First-principles data

Crystal	Space group	Case	Theory	Result
Sr4SiP4	P42/nmc	-	r2SCAN+rVV10	vibrational entropy S_vib at T = 50 K 28.8 J/(mol K); vibrational entropy S_vib at T = 100 K 96.3 J/(mol K); vibrational entropy S_vib at T = 200 K 209.7 J/(mol K); vibrational entropy S_vib at T = 298 K 288.9 J/(mol K); vibrational entropy S_vib at T = 600 K 439.2 J/(mol K); vibrational entropy S_vib at T = 1000 K 552.6 J/(mol K)
tetragonal Ba2Pd3AgIn4	P-4m2	-	r2SCAN meta-GGA	distance to the convex hull 28 meV per atom; cohesive energy Ec 3.48 eV per atom; density of states at the Fermi level 0.54 per eV per atom; γ_band 12.7 mJ/(mol K²); density ρ 7.64 g/cm^3
monoclinic La4CoGe2	P21/m	-	r2SCAN meta-GGA	distance to the convex hull 108 meV per atom; cohesive energy Ec 4.60 eV per atom; density of states at the Fermi level 0.45 per eV per atom; γ_band 7.42 mJ/(mol K²); density ρ 6.60 g/cm^3
orthorhombic GdOsB4	Pbam	-	r2SCAN meta-GGA	distance to the convex hull 0.0 meV per atom; cohesive energy Ec 6.75 eV per atom; density of states at the Fermi level 0.14 per eV per atom; γ_band 1.92 mJ/(mol K²); density ρ 10.45 g/cm^3; formation energy E_f calculated with spin–orbit coupling (SOC) -0.593 eV per atom
monoclinic RhPd3B2	Pm	-	r2SCAN meta-GGA	distance to the convex hull 13 meV per atom; cohesive energy Ec 5.33 eV per atom; density of states at the Fermi level 0.24 per eV per atom; γ_band 3.42 mJ/(mol K²); density ρ 9.83 g/cm^3
orthorhombic Mg2ZnGa2	Amm2	-	r2SCAN meta-GGA	distance to the convex hull 63 meV per atom; cohesive energy Ec 2.21 eV per atom; density of states at the Fermi level 0.30 per eV per atom; γ_band 3.55 mJ/(mol K²); density ρ 4.72 g/cm^3
tetragonal La3O4Te	P4/mmm	-	r2SCAN meta-GGA	distance to the convex hull 102 meV per atom; cohesive energy Ec 6.43 eV per atom; density of states at the Fermi level 0.33 per eV per atom; γ_band 6.16 mJ/(mol K²); density ρ 5.97 g/cm^3; formation energy E_f calculated with spin–orbit coupling (SOC) -3.257 eV per atom
BaCaPd2O5	P21	-	PET-MAD, harmonic, at constant volume, on a structure that the potential relaxed and DFT didn't	lattice specific heat Cv at 298 K (harmonic phonons, ML potential) 182.7 J/(mol K)
monoclinic NbWS3Se	P21/m	ultrathin sheet, 2-layer stack	PBEsol+DMFT	Sommerfeld coefficient γ 5.988 mJ/(mol K²)
hexagonal Zr2BeGeTe	P-6m2	element: Ge	r2SCAN+rVV10, harmonic	upper edge divided by lower edge of the lowest-frequency gap in the r2SCAN phonon spectrum (set to 1 without a gap) 1.38; r2SCAN zero-point vibrational energy 44.9 meV per atom; phonon entropy at 298 K calculated with r2SCAN 138.0 J/(mol K); r2SCAN Ge-projected mean phonon frequency ⟨ω⟩ 208 cm^-1; ⟨F⟩_Ge (r²SCAN) 221 N/m; r2SCAN rms vibrational amplitude of Ge per Cartesian direction at 0 K 0.0364 Å
hexagonal YRu3Ni2	P6/mmm	-	PBEsol+DMFT	Sommerfeld coefficient γ 16.404 mJ/(mol K²)
orthorhombic LaY4Te5	Immm	-	r2SCAN+rVV10	distance to the convex hull 35 meV per atom; cohesive energy Ec 5.01 eV per atom; density of states at the Fermi level 0.59 per eV per atom; γ_band 14.0 mJ/(mol K²); density ρ 6.29 g/cm^3; formation energy E_f calculated with spin–orbit coupling (SOC) -1.587 eV per atom